DFT (r2SCAN) predicts that orthorhombic Y3RhPt2Al2Sn in Amm2 has a cell volume V (Z = 2) of 363.4 Å³.

DFT (r2SCAN) gives Cu3RuO6 in R-3 a unit-cell volume (hexagonal axes, 60 atoms) of 603.6 Å³.